Crystal  Space group  Functional  Result
B2 NbRu  -  r2SCAN  volume of the unit cell 31.89 Å³; number of atoms in the cell 2; volume per atom 15.94 Å³
P2 Pd2 Zr1  P-3m1, trigonal  AM05  volume of the unit cell (5 atoms) 80.33 Å³